Al8Fe4Nd [I4/mmm, #139], (101) surface plane, Al-terminated, with Fe2Al2 beneath and, on the other side, Al-terminated, with NdFe2Al2 beneath by DFT-r2SCAN -> mean surface energy 1.73 J/m², mean tensile surface stress averaged over directions 0.5 N/m